formula & symmetry & theory & remark & result \\
\hline
trigonal Te & P3121 & r²SCAN & - & unit-cell volume 108.3 Å³; number of atoms in the cell 3 \\
Mn$_{2}$PtCu & F222 & r²SCAN & not the ground state & conventional cell volume (Z = 4) 226.8 Å³ \\
Bi$_{2}$Ge$_{2}$S$_{5}$ & P-3m1 & r2SCAN+rVV10 & - & unit cell volume (9 atoms) 208.9 Å³ \\
KLi$_{3}$PbO$_{4}$ & P-1 & PBE & - & unit cell volume (Z = 2) 231.1 Å³; volume per atom 12.84 Å³ \\